Calculated properties

According to r²SCAN, VRh5Al4 (P4/mmm) has a nearest neighbours (Rh–Al) of 2.55 Å and a nearest neighbours (V–Rh) of 2.69 Å.